Computed values

compound  method  volume of the unit cell (12 atoms) [Å³]
Nowotny–Juza LiPZn  rVV10  193.2